DFT results

Hf5Nb3C8 in P4/mmm, #123 / PBEsol / conventional cell volume: 187.8 Å³ / number of formula units Z: 1 / volume per atom: 11.74 Å³
defect chalcopyrite ZnGa2S4 / r2SCAN+rVV10 / conventional cell volume (Z = 2): 288.0 Å³
Pb2HfTiO6 in P4mm, #99 / SevenNet-l3i5 (machine-learned potential) / conventional cell volume: 139.1 Å³ / number of formula units Z: 1
TaW2Ru in C2/m, #12 / HISS / conventional cell volume (8 atoms): 124.5 Å³
SnSi5 in Imm2 / PBEsol / conventional cell volume: 265.2 Å³ / number of formula units Z: 2 / volume per atom: 22.10 Å³
ThPd2 in Cmcm, #63 / r2SCAN / conventional cell volume: 248.8 Å³ / number of atoms in the cell: 12
MgV10Cu7 in C2/m, #12 / r2SCAN / conventional cell volume: 942.5 Å³ / number of atoms in the cell: 72
Te2O3F2 in P-1, #2 / HSE06+D3(BJ) / conventional cell volume: 199.9 Å³ / number of formula units Z: 2